DFT results

Within PBE0, tetragonal SrBeSiO$_{4}$ (P4$_{1}$22) is found to have a PBE0 band gap of 6.56 eV.